First-principles data

When CsNdO₂ (P6₃/mmc, no. 194) (T = 600 K) is calculated with r²SCAN, the lattice thermal conductivity (κl) along [100] is 2.9 W m-1 K-1, the b-direction phonon thermal conductivity kph is 2.9 W m-1 K-1 and the lattice thermal conductivity along the c axis is 1.9 W m-1 K-1.

When a neutral S interstitial in CuZnCr4S8 (F222) (28-atom cell, from the pure elements) is calculated with GGA-PBEsol, the formation enthalpy is 1.76 eV.

When ordered Ta₀.₅Nb₀.₅Pd₅Ag₂ (Cmmm, no. 65) is calculated with r²SCAN, the density of states N(E) averaged over approximately EF ± 0.4 eV is 0.423 states/eV per atom and the ΔE_mix vs. I4/mmm NbPd₅Ag₂ and I4/mmm TaPd₅Ag₂ is 0.060 meV/atom.

When ordered Na₁.₅Li₀.₅O (Ibam, no. 72) is calculated with r²SCAN, the total magnetic moment per atom is 0.00 μ_B/atom.